Computed values

compound; symmetry; theory; result
Bi4Ni3; C2/m; DFT-r2SCAN; "width of the energy range where the principal components of Re ε differ in sign 0.00 eV; absorptive part ε2 of the interband dielectric function averaged from 800 to 2500 nm 53"
MoO7Te2(10-2) surface; P21/c; DFT-r2SCAN; surface energy σ 0.3 J/m²